Computed values

Within r2SCAN with HSE06 band edges, Mo2N on AlP(110) (remark: this method failed its lab check) is found to have an electron injection barrier of 0.81 eV and a hole injection barrier of 1.45 eV.